* monoclinic LiSrInO3 (P21/m): r²SCAN + SOC spin splitting of the valence band 0.00 meV, spin-splitting coefficient αVB 0.00 eV Å, spin splitting of the conduction band 0.00 meV, conduction-band spin-splitting coefficient α 0.00 eV Å
* Bi8Te (Pnma): vdW-DF3-opt2 ρ 9.44 g/cm3, density of states at the Fermi level 0.22 per eV per atom
* monoclinic Ag6Re2O8TeSe (P21): hybrid DFT (HSE06) calculated Eg 1.88 eV
* rhombohedral Ba2MgC6O6N6 (R-3), Mg-on-Ba antisite defect (MgBa): r²SCAN with HSE06 band edges number of unpaired electrons (q = +1) 1, number of unpaired electrons (q = 0) 0.00